Simulation summary

According to r²SCAN, MnW2B4 (Immm) (remark: other calculations of this phase find no net moment) has a total magnetic moment of 3.00 μB per formula unit. At the r²SCAN level, CoMnGe (P4/nmm) shows a total magnetic moment of 0.00 μB per formula unit. According to r²SCAN, TcAs4 (P-1) has a total magnetic moment of 0.00 μB/formula unit. At the r²SCAN level, AlNdCaO4 (Cmmm) (remark: 4f moments left out) shows a net moment per formula unit of 0.00 μB. According to GGA-PBE, Ni6CoPt (P4/mmm) (remark: another spin order may be lower) has a total spin moment of 6.10 μB per formula unit. At the GGA-PBE level, CuSO4 (copper sulphate) (I-4) (remark: another spin order may be lower) shows a total magnetic moment of 1.00 μB per formula unit. At the r²SCAN level, orthorhombic gadolinium scandate (remark: other calculations of this phase find no net moment) shows a net magnetic moment of 7.0 μB per formula unit. According to HSEsol, AlBS3 (C2/c) has a total spin moment of 0.00 μB/formula unit. At the r²SCAN level, NaMnCrCl6 (R3) shows a total magnetic moment of 8.00 μB/formula unit. At the r²SCAN level, Nb7C6 (R-3m) shows a total spin moment per formula unit of 0.00 μB. At the r2SCAN0 level, Zr7RhSr8O24 (P-1) (remark: the magnetic order is undecided) shows a magnetic moment of 1.00 μB/formula unit. At the r²SCAN level, RhBO3 (R-3c) shows a magnetic moment of 0.00 μB/formula unit.